First-principles data

Compound; Space group; experiment; Functional; Melting point by a universal potential [K]; Heat of fusion by a universal potential [kJ/mol]; Change of volume on melting by a universal potential [%]
Zr5Sn3B; P63/mcm; -; PET-MAD, by thermodynamic integration; 2447; 438.3; 9.2
gamma-NaFeO2; -; melting point = 1623 K (tetragonal); PET-OMat, by thermodynamic integration; 1318; 41.2; 3.5
scheelite LiYF4; -; melting point = 819 °C (incongruent); PET-MAD, by thermodynamic integration; 1068; 64.8; 5.6
Zr2Cu6P5; R-3m, no. 166; -; PET-MAD, by thermodynamic integration; 1515; 242; 2.3
YPtAl; Pnma, no. 62; -; PET-MAD, by thermodynamic integration; 1828; 87.3; 7.1
Zr3Ti2Sn3C; P6_3/mcm, no. 193; -; PET-MAD, by thermodynamic integration; 2097; 374.4; 9.7
Ca3Cu3Ge4; Cmcm, no. 63; -; PET-MAD, by thermodynamic integration; 1233; 213; 5.5
YPt2Si2; P4/nmm; -; PET-MAD, by thermodynamic integration; 1872; 170.5; 8.7